First-principles data

[rev-vdW-DF2] trigonal PoAsBr (P3m1, trigonal): volume of the conventional unit cell (3 atoms) = 88.20 Å³